Computed values

Within DFT (r2SCAN), In₄Ga₂AlP₇ (space group R3m) (+0.5% [11̄00] uniaxial strain) is found to have a strain averaged over the two transverse directions of -0.125 %.

Within DFT (r2SCAN), Fr₂NbSeCl₅ (space group I4mm) (-1.5% [001] uniaxial strain) is found to have a strain averaged over the two transverse directions of 0.498 %.

BaSrSe₂O₆ (space group R3̄) (+1.5% [11̄00] uniaxial strain) was studied in DFT (r2SCAN), where its strain averaged over the two transverse directions equals -0.674 %.

Zn₅S₂SeTe₂ (space group R3m) (+1% [11̄00] uniaxial strain) was studied in hybrid DFT (HSE06), where its strain averaged over the two transverse directions equals -0.272 %.

Within r2SCAN+D3(BJ), TiTeSe₂ (space group Pm) (+3.6% [100] uniaxial strain) is found to have a strain averaged over the two transverse directions of -0.481 %.

Within DFT (r2SCAN), ZnSnBi₂ (space group I4̄2d) (-1.5% [001] uniaxial strain) is found to have a strain averaged over the two transverse directions of 0.546 %.

Within DFT (r2SCAN), Pd₆AuCu (space group P4/mmm) (-1.2% [001] uniaxial strain) is found to have a strain averaged over the two transverse directions of 0.520 %.